DFT results

We ran r2SCAN+U on Ba4 Fe4 O11 in P1 and found that its bulk modulus is 106 GPa.

When Bi4 Mn1 S7 in C2/m is calculated with r²SCAN, the bulk modulus is 38 GPa.

When Mn1 Mo1 in Pm-3m is calculated with r²SCAN, the bulk modulus is 151 GPa.

We ran revPBE+D3 on F4 Li1 Y1 in I4$_1$/a and found that its bulk modulus is 79 GPa. As measured, F4 Li1 Y1 (I41/a) has a bulk modulus of 81 GPa.

When SrSeO4 in I41/amd is calculated with r²SCAN, the bulk modulus is 66 GPa.

When B20 Eu9 Mg1 O41 S2 in P6$_3$/m is calculated with PBEsol, Reuss's bound at 300 K, on the crystal relaxed again in that, the bulk modulus is 125 GPa.

We ran r²SCAN on Hf1 In3 Mg2 in Cmmm and found that its bulk modulus is 70 GPa.

We ran r2SCAN+rVV10 on O4 Sn2 Zr1 in I4/mmm and found that its bulk modulus is 75 GPa.

When Cs$_2$AgBiCl$_6$ double perovskite is calculated with HSEsol, the bulk modulus is 29 GPa.

When anti-Ruddlesden-Popper Ba$_4$Sb$_2$O is calculated with r²SCAN, the bulk modulus is 38 GPa.

When Tl2PtBr2Cl2 in Pmm2 is calculated with r2SCAN+rVV10, the bulk modulus is 19 GPa.

When Na2 Te5 in C2/m is calculated with PET-OMAD-S (machine-learned potential) (remark: doubtful: it relaxed to a cell whose proportions differ from the given one's by over 8%), the bulk modulus is 22 GPa.